First-principles data

Within DFT-PBE, Hf2W2C3N in P63/mmc is found to have a density of 14.31 g/cm³, an energy above competing phases of 80 meV/atom, a cohesive energy of 7.98 eV/atom and a states at Fermi level of 0.29 per eV per atom.